According to r²SCAN, AlRhO$_{3}$ (#194) has a unit cell volume (Z = 2) of 98.80 Å³.
At the PET-OMat-S (machine-learned potential) level, TaSi$_{7}$C$_{8}$ (#156) shows a unit cell volume of 175.3 Å³ and a number of atoms in the cell of 16.
At the MACE-MPA-0 (machine-learned potential) level, AgSbSe2 (P3m1) shows a cell volume V (4 atoms) of 125.5 Å³ and a volume per atom of 31.37 Å³.
According to PBE, Ga$_{2}$YB$_{3}$N$_{6}$ (#156) has a conventional cell volume of 115.4 Å³ and a number of formula units Z of 1.